* Cu3TeS3F in R3m: SevenNet-l3i5 (machine-learned potential) cell volume V (hexagonal axes, Z = 3) 450.1 Å³
* TaNbS5 in I4mm: GGA-PBEsol cell volume V (Z = 2) 470.1 Å³
* rhombohedral AlGa<sub>2</sub>ScO<sub>6</sub> in No. 146: GGA-PBE cell volume V (hexagonal axes) 304.4 Å³, number of formula units Z 3
* rhombohedral Al<sub>3</sub>Cu<sub>2</sub> in No. 166: GGA-PBE cell volume V (hexagonal axes, 15 atoms) 215.8 Å³
* monoclinic In<sub>2</sub>PAs in No. 8: SevenNet-l3i5 (machine-learned potential) cell volume V 448.7 Å³, number of formula units Z 4
* B-type samarium sesquioxide: r²SCANh cell volume V 446.7 Å³, number of formula units Z 6, volume per atom 14.89 Å³
* monoclinic TcW<sub>17</sub>TaS<sub>35</sub> in No. 8: r²SCAN+rVV10 cell volume V (Z = 2) 1946 Å³
* monoclinic Pb<sub>2</sub>SrBaI<sub>8</sub> in No. 10: r²SCAN+rVV10 cell volume V 557.6 Å³, number of formula units Z 1